Calculated properties

Within PBE, ZnCdSn2O6 in R3 is found to have a unit cell volume (hexagonal axes) of 382.1 Å³ and a number of atoms in the cell of 30.
Within r²SCAN+rVV10, Tc2SBr2Cl4 in C2/m is found to have a unit cell volume of 426.2 Å³ and a number of formula units Z of 2.
Bi2FeAlO6 in C2/m was studied in MACE-MPA-0 (machine-learned potential), where its unit cell volume equals 243.0 Å³ and its number of atoms in the cell equals 20.
Within SOGGA, Cu2SiSe4 in I-42m is found to have a unit cell volume (14 atoms) of 289.1 Å³.
SrSn2Te3 in P-3m1 was studied in HSE06, where its unit cell volume (6 atoms) equals 205.5 Å³.
Within PBEsol, In3GaAlP5 in Cm is found to have a unit cell volume of 463.9 Å³ and a number of formula units Z of 2.
Within r2SCAN, CuAg8Zn2 in C2/m is found to have a unit cell volume of 356.2 Å³, a number of formula units Z of 2 and a volume per atom of 16.19 Å³.
Rh5CuAl4 in P4/mmm was studied in r2SCAN, where its unit cell volume (10 atoms) equals 131.0 Å³.
NbW in P21/m was studied in PET-MAD-S 1.6 (machine-learned potential), where its unit cell volume equals 67.89 Å³ and its number of formula units Z equals 2.
Ca3SnSe4 in P4/mmm was studied in vdW-DF-cx, where its unit cell volume equals 210.8 Å³ and its number of formula units Z equals 1.
K3Au5 in P6_3/mmc was studied in r2SCAN, where its unit cell volume (Z = 2) equals 406.6 Å³.
VPdCoNi in Pmmm was studied in r2SCAN, where its unit cell volume (4 atoms) equals 47.72 Å³ and its volume per atom equals 11.93 Å³.
MgCu2GeO4 in I-4 was studied in vdW-DF-C09, where its unit cell volume equals 191.4 Å³ and its number of atoms in the cell equals 16.
Within LDA, orthorhombic tungsten monoboride is found to have a unit cell volume (Z = 4) of 81.25 Å³.
CaCd7O8 in P-6m2 was studied in HSE06, where its unit cell volume equals 247.0 Å³ and its number of formula units Z equals 1.
AlAsS2 in P2/c was studied in PBEsol, where its unit cell volume (Z = 2) equals 152.7 Å³.
MgYTeSe in Cm was studied in MACE-MPA-0 (machine-learned potential), where its unit cell volume equals 203.1 Å³, its number of atoms in the cell equals 8 and its volume per atom equals 25.39 Å³.
ScAlO3 in R3m was studied in MACE-MPA-0 (machine-learned potential), where its unit cell volume (hexagonal axes) equals 159.1 Å³ and its number of atoms in the cell equals 15.
Pd3Bi2S2 in I2_13 was studied in PBEsol, where its unit cell volume equals 569.8 Å³, its number of atoms in the cell equals 28 and its volume per atom equals 20.35 Å³.
Within PET-OMat-S (machine-learned potential), Sr2MgAs2 in Cmc2_1 is found to have a unit cell volume (20 atoms) of 586.4 Å³.
NaBa2AgBr6 in R3 was studied in PBEsol, where its unit cell volume (hexagonal axes) equals 1004 Å³ and its number of atoms in the cell equals 30.
Within PET-OMAD-S (machine-learned potential), CaSiAs2 in I-42d is found to have a unit cell volume of 377.0 Å³, a number of formula units Z of 4 and a volume per atom of 23.57 Å³.
Within r²SCAN-L, BeO in P42/mnm is found to have a unit cell volume of 57.29 Å³ and a number of formula units Z of 4.
Li2CuSb in F-43m was studied in r²SCAN+rVV10, where its unit cell volume (16 atoms) equals 246.7 Å³.